Computed values

r2SCAN predicts that Ag3RuF7 (Cm) has a shear modulus of 16.2 GPa, an elastic modulus (E) of 43.1 GPa, a Poisson ratio of 0.33, a volumetric mass density of 6.11 g/cc, a K of 32.9 GPa and a Ranganathan–Ostoja-Starzewski anisotropy index of 1.8.

r2SCAN predicts that intermetallic YNiGa4 (Cmcm, no. 63) has a shear modulus of 53 GPa and an elastic modulus (E) of 134 GPa.

r2SCAN gives intermetallic BaAu2Zn5 (Immm, no. 71) a shear modulus of 20.9 GPa, an elastic modulus (E) of 56.7 GPa, a Poisson ratio of 0.36, a volumetric mass density of 8.89 g/cc, a K of 65.2 GPa and a Ranganathan–Ostoja-Starzewski anisotropy index of 0.37.

r2SCAN predicts that BaCa2MgSi2O8 (P-3m1, no. 164) has a shear modulus of 64.4 GPa, an elastic modulus (E) of 163 GPa, a Poisson ratio of 0.27, a volumetric mass density of 4.09 g/cc, a K of 115 GPa and a Ranganathan–Ostoja-Starzewski anisotropy index of 0.35.

r2SCAN predicts that intermetallic ScTi2 (Cmcm, no. 63) has a shear modulus of 40.1 GPa, an elastic modulus (E) of 103 GPa, a Poisson ratio of 0.29, a volumetric mass density of 3.94 g/cc, a K of 81.9 GPa and a Ranganathan–Ostoja-Starzewski anisotropy index of 0.45.

r²SCAN+rVV10 gives K4OBr2 (I4/mmm) a shear modulus of 10 GPa and an elastic modulus (E) of 25 GPa.

r2SCAN predicts that intermetallic Gd2Zn17 (R-3m, no. 166) has a shear modulus of 62.9 GPa, an elastic modulus (E) of 154 GPa, a Poisson ratio of 0.23, a volumetric mass density of 8.01 g/cc, a K of 94.1 GPa and a Ranganathan–Ostoja-Starzewski anisotropy index of 0.03.

r2SCAN predicts that Zr3Sn2N2 (zirconium tin nitride) (R-3m, no. 166) has a shear modulus of 87 GPa and an elastic modulus (E) of 216 GPa.

r2SCAN predicts that Pd4AuB (palladium gold boride) (C2/c, no. 15) has a shear modulus of 47.3 GPa, an elastic modulus (E) of 130 GPa, a Poisson ratio of 0.37, a volumetric mass density of 12.3 g/cc, a K of 170 GPa and a Ranganathan–Ostoja-Starzewski anisotropy index of 0.17.

r2SCAN gives RbInF4·2H2O (C2/c) a shear modulus of 9.7 GPa, an elastic modulus (E) of 25.7 GPa, a Poisson ratio of 0.32, a volumetric mass density of 3.46 g/cc, a K of 21.8 GPa and a Ranganathan–Ostoja-Starzewski anisotropy index of 1.1.

r²SCAN+rVV10 predicts that Sc5Se8 (scandium selenide) (C2/m, no. 12) has a shear modulus of 23 GPa and an elastic modulus (E) of 60 GPa.

r2SCAN predicts that Y4Al6O15 (yttrium aluminum oxide) (C2/c, no. 15) has a shear modulus of 43 GPa and an elastic modulus (E) of 115 GPa.